Computed values

* LaMn2Li3 in P6/mmm: PET-OMat-S (machine-learned potential) volume of the conventional unit cell (6 atoms) 119.7 Å³